Calculated properties

| Compound | Symmetry | Case | measured | Theory | Remark | Result |
|---|---|---|---|---|---|---|
| DyTl3 | Pm-3m | - | - | r2SCAN meta-GGA | 4f levels left out | calculated energy band gap 0.0 eV |
| MnVO4 | Cc | - | - | r2SCAN+U | - | spin polarisation of the current along its most favourable direction 0.0 %; largest altermagnetic band splitting 0.00 eV; average altermagnetic (AM) splitting of opposite-spin bands 0.000 eV; energy of the lowest non-altermagnetic order relative to the lowest altermagnetic order -48.9 meV per magnetic atom |
| antiperovskite Ca3NBi | - | - | - | DFT (PBEsol) | - | VRH shear modulus G 50.81 GPa; Young's modulus E in the Hill approximation 118.4 GPa; C11 125.7 GPa; C12 25.61 GPa; C44 51.33 GPa |
| Rb2BiBS4 | P21/m | - | - | r2SCAN meta-GGA | - | mass per unit volume 3.76 g/cm³; energy above the convex hull of competing phases 28 meV/atom; cohesive energy 3.66 eV/atom |
| LaRh3B | Pm-3m | (110) face | - | r2SCAN meta-GGA | - | E_vac − EF 3.3 eV |
| LaSbSe | P4/nmm | - | - | r2SCAN+rVV10 | - | mass per unit volume 6.75 g/cm³; energy above the convex hull of competing phases -120 meV/atom; cohesive energy 5.02 eV/atom; density of states at the Fermi level 0.08 per eV per atom |
| Heusler YPd2Bi | - | - | - | r2SCAN meta-GGA | - | heat of formation -0.8 eV/atom |
| Ta | Im-3m | - | bulk modulus 200 GPa (300 K) | PET-OMAD-S (machine-learned potential) | - | incompressibility 177 GPa |
| Fe2TeF4 | I4/mmm | - | - | r2SCAN+U | - | heat of formation -1.8 eV/atom |
| TiSiO4 (titanium orthosilicate) | P-6m2 | +1% [11-20] uniaxial strain | - | GW (G0W0@PBEsol) | - | calculated energy band gap 6.9 eV |
| KV2SiO6 | Cc | - | - | r2SCAN+U | - | volume per atom 12 Å³ per atom |
| Ba2PtTe | R-3m | - | - | r2SCAN+rVV10 | - | heat of formation -1.4 eV/atom |
| BiSb3Se2Te4 | Cm | two-dimensional crystal, 2-layer stack | - | PBE+D3(BJ) | - | energy of cleavage 0.4 J m⁻² |
| CsCuHfS3 | Cmcm | - | - | r2SCAN+rVV10 | - | heat of formation -1.5 eV/atom |
| CsSnI3 | Cmcm | interstitial H | - | the study of a defect (r2SCAN+rVV10, against HSE06's band edges) | - | defect formation energy for a midgap Fermi level, minimized over the allowed atomic chemical potentials 1.70 eV |
| β-tin | I4_1/amd | +2% (001) biaxial strain, out-of-plane dimension fixed | - | DFT (PBEsol) | doubtful | E_strained − E_unstrained 8.834 meV/atom |
| Sr3CaZrO6 | R-3c | - | - | r2SCAN meta-GGA | - | mass per unit volume 4.85 g/cm³; energy above the convex hull of competing phases 45 meV/atom; cohesive energy 6.00 eV/atom |
| PbFe2O4 | Ama2 | - | - | a study of an altermagnet's splitting in HSE06 (with r2SCAN+U's k-mesh correction) | from a coarse k-mesh | mean AM spin splitting at the HSE06 level 0.027 eV |
| K3Au4Zn5 | P-3m1 | wavelength: 633, thickness: 10 | - | r2SCAN+rVV10 | - | CIE 1976 colour parameter b* 3; C*ab 4; solar absorptance αs (flat surface) 35 %; daylight transmittance at a film thickness of 10 nm 62 %; width of the photon-energy interval showing hyperbolic behaviour 1.22 eV; ΔR between polarizations at 633 nm 67 points |
| KBiTeS | R3m | wavelength: 2090 | - | at 2090 nm, r2SCAN carried to HSE06's gap by Miller's rule | - | max. d_eff (phase-matched, λ = 2090 nm) 46.88 pm/V; d_eff²/n³ for phase-matched SHG at 2090 nm 67.103 pm²/V²; powder SHG coefficient at 2090 nm 35.93 pm/V; maximum second-order NLO coefficient d with the second harmonic co-polarized with the 2090 nm pump 52.46 pm/V |
| 2H-WSSe | P6_3mc | two-dimensional crystal, 3-layer stack | - | vdW-DF-cx | - | energy of cleavage 0.5 J m⁻² |
| Sr2Pd2SiP | P-6m2 | wavelength: 633, thickness: 10 | - | r2SCAN, from the optical spectrum | - | plasma frequency of the conduction electrons 5.28 eV |
| NaOsO3 | Cmcm | - | - | r2SCAN meta-GGA | - | mass per unit volume 7.83 g/cm³; energy above the convex hull of competing phases 56 meV/atom; cohesive energy 4.93 eV/atom |
| K2CuOsO6 | I4/mmm | - | - | r2SCAN meta-GGA | - | volume per atom 13 Å³ per atom |